## monoclinic Mn2Se3 (C2/m)
DFT (r2SCAN) results
resistivity times mean free path along worst axis: 53.0 ×10⁻¹⁶ Ω m²
spin polarisation of current: 100 %

## MgPtZn (P-6m2)
DFT (r2SCAN) results
resistivity times mean free path along worst axis: 19.2 ×10⁻¹⁶ Ω m²

## tetragonal Ti3Fe5 (P4/mmm)
DFT (r2SCAN) results
resistivity times mean free path along worst axis: 11.6 ×10⁻¹⁶ Ω m²
spin polarisation of current: 3 %

## tetragonal MgAg6Sn2 (P4_2/mnm)
DFT (r2SCAN) results
resistivity times mean free path along worst axis: 15.3 ×10⁻¹⁶ Ω m²

## tetragonal NbV2Sn (P4/mmm)
DFT (r2SCAN) results
resistivity times mean free path along worst axis: 22.6 ×10⁻¹⁶ Ω m²

## monoclinic Ba2Ir2Sn (C2/c)
DFT (r2SCAN) results
resistivity times mean free path along worst axis: 262 ×10⁻¹⁶ Ω m²

## orthorhombic Ti2Co2In (Cmmm)
DFT (r2SCAN) results
resistivity times mean free path along worst axis: 48.0 ×10⁻¹⁶ Ω m²

## trigonal Rh7IrPt4 (P-3m1)
DFT (r2SCAN) results
resistivity times mean free path along worst axis: 7.40 ×10⁻¹⁶ Ω m²
spin polarisation of current: -1 %

## monoclinic Y2WMnSi2C (Cm)
DFT (r2SCAN) results
resistivity times mean free path along worst axis: 72.4 ×10⁻¹⁶ Ω m²

## orthorhombic Y2Ni3P (Fmmm)
DFT (r2SCAN) results
resistivity times mean free path along worst axis: 33.1 ×10⁻¹⁶ Ω m²

## monoclinic Ba3Pd3Ga (C2/m)
DFT (r2SCAN) results
resistivity times mean free path along worst axis: 56.7 ×10⁻¹⁶ Ω m²

## orthorhombic Y4Ni3Sn (Pmm2)
DFT (r2SCAN) results
resistivity times mean free path along worst axis: 56.7 ×10⁻¹⁶ Ω m²